optB86b-vdW run on AlGe2Sb (I-42d, no. 122) finished: cell volume V (Z = 4) = 433.9 Å³
DFT (LDA) run on Co3NiGeSi3 (Pm, no. 6) finished: cell volume V (8 atoms) = 92.06 Å³